DFT results

Crystal	Symmetry	Functional	Net moment [μB/atom]
Y2CoNiGa4	Amm2	DFT-r2SCAN	0.00
MgBeSi2	P42/nmc	DFT-r2SCAN	0.00